DFT results

Calculations on orthorhombic lanthanum gallate with r2SCAN yield a maximum polar-mode LO frequency ωLO of 656 cm^-1.